PuB2C (space group R-3m) was studied in r2SCAN, quasi-harmonic to first order, at constant pressure, with the electrons' part, if any, where its r2SCAN isobaric heat capacity at 300 K equals 68.4 J/(mol K). Cu$_2$InAlSe$_4$ (space group I$\bar{4}$, No. 82) was studied in r2SCAN, quasi-harmonic to first order, at constant pressure, with the electrons' part, if any, where its r2SCAN isobaric heat capacity at 300 K equals 189.6 J/(mol K). Within r2SCAN+rVV10, quasi-harmonic to first order, at constant pressure, with the electrons' part, if any, Sb$_3$Te$_2$ (space group P$\bar{3}$m1, No. 164) is found to have a r2SCAN isobaric heat capacity at 300 K of 124.5 J/(mol K). Within r2SCAN, quasi-harmonic to first order, at constant pressure, with the electrons' part, if any, WPt3 (space group P63/mmc) is found to have a r2SCAN isobaric heat capacity at 300 K of 100.0 J/(mol K). Within r2SCAN, quasi-harmonic to first order, at constant pressure, with the electrons' part, if any, Ni5O4S (space group P63/mmc) is found to have a r2SCAN isobaric heat capacity at 300 K of 217 J/(mol K). Within r2SCAN, quasi-harmonic to first order, at constant pressure, with the electrons' part, if any, HfGeH (space group C2/m, No. 12) is found to have a r2SCAN isobaric heat capacity at 300 K of 52.5 J/(mol K). magnesium aluminium oxide spinel (MgAl2O4) (space group Fd$\bar{3}$m, No. 227) was studied in r2SCAN, quasi-harmonic to first order, at constant pressure, with the electrons' part, if any, where its r2SCAN isobaric heat capacity at 300 K equals 116.2 J/(mol K). Experimentally, it has a heat capacity of 28 cal/(mol K) (288 to 319 K). Within r2SCAN+rVV10, quasi-harmonic to first order, at constant pressure, with the electrons' part, if any, BeZnGe$_2$As$_4$ (space group I$\bar{4}$2m, No. 121) is found to have a r2SCAN isobaric heat capacity at 300 K of 179.2 J/(mol K). Within r2SCAN, quasi-harmonic to first order, at constant pressure, with the electrons' part, if any, TiMo$_3$B$_8$ (space group P2$_1$/m, No. 11) is found to have a r2SCAN isobaric heat capacity at 300 K of 196 J/(mol K). ordered Mg$_{0.2}$Zn$_{0.8}$Te (space group I$\bar{4}$, No. 82) was studied in r2SCAN, quasi-harmonic to first order, at constant pressure, with the electrons' part, if any, where its r2SCAN isobaric heat capacity at 300 K equals 48.2 J/(mol K). Within r2SCAN, quasi-harmonic to first order, at constant pressure, with the electrons' part, if any, MgPd$_2$ (space group Pnma, No. 62) is found to have a r2SCAN isobaric heat capacity at 300 K of 72.6 J/(mol K). Within r2SCAN, quasi-harmonic to first order, at constant pressure, with the electrons' part, if any, CaNi2Al (space group P63/mmc) is found to have a r2SCAN isobaric heat capacity at 300 K of 94.8 J/(mol K). Ti4GeSi3 (space group P21/m) was studied in r2SCAN, quasi-harmonic to first order, at constant pressure, with the electrons' part, if any, where its r2SCAN isobaric heat capacity at 300 K equals 175.2 J/(mol K). LaMg2P2 (space group P-3m1) was studied in r2SCAN, quasi-harmonic to first order, at constant pressure, with the electrons' part, if any, where its r2SCAN isobaric heat capacity at 300 K equals 115.5 J/(mol K). AgIn$_3$As$_2$S$_2$ (space group P$\bar{4}$m2, No. 115) was studied in r2SCAN+rVV10, quasi-harmonic to first order, at constant pressure, with the electrons' part, if any, where its r2SCAN isobaric heat capacity at 300 K equals 188.0 J/(mol K). Within r2SCAN, quasi-harmonic to first order, at constant pressure, with the electrons' part, if any, phosphoryl nitride (PON) (space group P4$_1$, No. 76) is found to have a r2SCAN isobaric heat capacity at 300 K of 41.7 J/(mol K).